Calculated properties

La5GaSn2 (I4/mcm) by r²SCAN -> unit cell volume (32 atoms) 1043 Å³